First-principles data

We ran r²SCAN+rVV10 on potassium cadmium trichloride (Pnma, orthorhombic) and found that its elastic stiffness C44 is 14.8 GPa, its elastic stiffness C55 is 11.4 GPa and its elastic stiffness C66 is 20.7 GPa.
We ran r²SCAN+rVV10 on MoTe2 (C2/m) and found that its elastic stiffness C11 is 27.6 GPa, its elastic stiffness C12 is 22.7 GPa, its elastic stiffness C13 is 23.3 GPa, its elastic stiffness C22 is 104 GPa, its elastic stiffness C23 is 42.8 GPa and its elastic stiffness C33 is 136 GPa.
We ran DFT (r2SCAN) on BaAgIn2Ga (I4mm) and found that its elastic stiffness C11 is 86.8 GPa, its elastic stiffness C12 is 18.5 GPa, its elastic stiffness C13 is 40.0 GPa, its elastic stiffness C33 is 82.7 GPa, its elastic stiffness C44 is 34.3 GPa and its elastic stiffness C66 is 26.5 GPa.
We ran r²SCAN+rVV10 on La6IrSe5 (C2/m) and found that its elastic stiffness C11 is 110 GPa, its elastic stiffness C12 is 42.1 GPa, its elastic stiffness C13 is 49.3 GPa, its elastic stiffness C22 is 106 GPa, its elastic stiffness C23 is 48.3 GPa and its elastic stiffness C33 is 98.2 GPa.
We ran DFT (r2SCAN) on Ge6Mn7Y4 (Im-3m, cubic) and found that its elastic stiffness C11 is 148 GPa, its elastic stiffness C12 is 48.6 GPa and its elastic stiffness C44 is 65.8 GPa.
When CoSi2Y2 (C2/m, monoclinic) is calculated with DFT (r2SCAN), the elastic stiffness C44 is 78.1 GPa, the elastic stiffness C55 is 62.5 GPa, the elastic stiffness C66 is 81.0 GPa, the elastic stiffness C15 is -11.7 GPa, the elastic stiffness C25 is 3.5 GPa and the elastic stiffness C35 is -2.3 GPa.
When FeNi2Te3 (P21/m, monoclinic) is calculated with r²SCAN+rVV10, the elastic stiffness C44 is 24.6 GPa, the elastic stiffness C55 is 18.3 GPa, the elastic stiffness C66 is 16.4 GPa, the elastic stiffness C15 is 5.4 GPa, the elastic stiffness C25 is 1.9 GPa and the elastic stiffness C35 is 14.9 GPa.
When Bi2Sr2Te5 (P-3m1, trigonal) is calculated with r²SCAN+rVV10, the elastic stiffness C11 is 66.5 GPa, the elastic stiffness C12 is 17.9 GPa, the elastic stiffness C13 is 21.9 GPa, the elastic stiffness C33 is 40.5 GPa, the elastic stiffness C44 is 25.4 GPa and the elastic stiffness C14 is -12.3 GPa.
We ran DFT (r2SCAN) on B2LaNi8Sr (P6/mmm, hexagonal) and found that its elastic stiffness C11 is 243 GPa, its elastic stiffness C12 is 99.0 GPa, its elastic stiffness C13 is 94.3 GPa, its elastic stiffness C33 is 280 GPa and its elastic stiffness C44 is 65.0 GPa.
We ran DFT (r2SCAN) on Nb4Pt5Sn5 (I-4, tetragonal) and found that its elastic stiffness C11 is 214 GPa, its elastic stiffness C12 is 110 GPa, its elastic stiffness C13 is 121 GPa, its elastic stiffness C33 is 215 GPa, its elastic stiffness C44 is 70.7 GPa and its elastic stiffness C66 is 58.7 GPa.
We ran r²SCAN+rVV10 on Sb2TeY3 (Immm, orthorhombic) and found that its elastic stiffness C44 is 27.5 GPa, its elastic stiffness C55 is 72.4 GPa and its elastic stiffness C66 is 27.6 GPa.
When Hf3N2O3 (Cm, monoclinic) is calculated with DFT (r2SCAN), the elastic stiffness C46 is -0.4 GPa.